Compound & Symmetry & Method & Reciprocal screening length [Å⁻¹] \\
\hline
hafnium trisulphide (HfS3) & P21/m & a fit to the RPA's screening (on r2SCAN's bands) & 1.34 \\
sodium wolframate (Na2WO4) & Fd-3m & a fit to the RPA's screening (on r2SCAN's bands) & 1.37 \\
Cu3TaTe4 & P-43m & a fit to the RPA's screening (on r2SCAN's bands) & 1.23 \\
HfGe4S6 & R3c & a fit to the RPA's screening (on r2SCAN's bands) & 1.25 \\
Be7SiN6 & Pmm2 & a fit to the RPA's screening (on r2SCAN's bands) & 1.50 \\
LiAcMo6Se6S2 & P-1 & a fit to the RPA's screening (on r2SCAN's bands) & 1.33 \\
wurtzite magnesium selenide & - & a fit to the RPA's screening (on r2SCAN's bands) & 1.14 \\